Computed values

- η8-Cu₅Sn₄: r2SCAN meta-GGA unit cell volume 628.6 Å³, number of formula units Z 4
- Pt₂Ga₃ in P3̄m1, no. 164: r2SCAN meta-GGA unit cell volume 81.79 Å³, number of formula units Z 1
- SrCaYBiO₆ in P1̄, no. 2: r2SCAN meta-GGA unit cell volume (Z = 2) 286.8 Å³, volume per atom 14.34 Å³
- Ca2Mg10AlGa3 in C2: HSE03 unit cell volume 752.8 Å³, number of atoms in the cell 32
- B1 lithium chloride: revPBE unit cell volume (Z = 4) 143.7 Å³, volume per atom 17.96 Å³
- K₅AgSb₂ in R3̄m, no. 166: r2SCAN+rVV10 unit cell volume (hexagonal axes) 873.1 Å³, number of atoms in the cell 24, volume per atom 36.38 Å³
- Hg₃AsS₄F in P6₃mc, no. 186: r2SCAN meta-GGA unit cell volume 443.2 Å³, number of formula units Z 2
- ZrTiN₂ in P4/mmm, no. 123: DFT (PBE) unit cell volume 43.86 Å³, number of formula units Z 1
- MnPtAl in P63/mmc: r2SCAN meta-GGA unit cell volume 89.34 Å³, number of atoms in the cell 6, volume per atom 14.89 Å³
- UFeNi in Imma, no. 74: r2SCAN meta-GGA unit cell volume (Z = 4) 174.8 Å³
- Hf₃S₃SeTe₂ in P31m, no. 157: r2SCAN+D3(BJ) unit cell volume (9 atoms) 232.7 Å³
- TlInP₂Se₆ in P1̄, no. 2: revPBE (remark: it relaxed far from the starting structure) unit cell volume 760.0 Å³, number of formula units Z 2